When the Be3Cu–hafnium oxide interface is calculated with r2SCAN with HSE06 band edges (remark: a learned potential made the glass; doubtful), the p-type SBH is 4.276 eV.